Calculated properties

| Compound | Space group | Theory | Result |
|---|---|---|---|
| BaCaSe2 | R-3m | HSE06 | calculated least direct gap 3.31 eV |
| LiCaAl | Imma | r²SCAN | density 1.78 g/cm³; energy above competing phases 2 meV/atom; cohesive energy 2.61 eV/atom; states at Fermi level 0.46 per eV per atom |